DFT results

Within vdW-DF-C09, Al3 Co1 Ir1 Ni1 Zr3 (P-62m) (remark: doubtful: it includes the strain energy of another functional's geometry) is found to have an energy relative to the P-6 order of 1.587 meV/atom.